Simulation summary

Sc2Co3Ir3B4 (Cmmm) / PET-OMat-S (machine-learned potential) (remark: doubtful: the cell and its end members may not have kept one structure) / mixing enthalpy with respect to P6/mmm ScIr3B2 and P6/mmm ScCo3B2 11.26 meV atom⁻¹